Calculated properties

With r²SCAN+rVV10, we obtain for a monoclinic C$_{11}$H$_{16}$NO$_5$P(001) slab (P2$_1$) (H-terminated, with H and 2 C beneath) a surface energy of 0.1 J m-2. Calculations on the (21-30) surface of RbAuTe (P63/mmc) with r²SCAN+rVV10 yield a surface energy of 0.4 J m-2.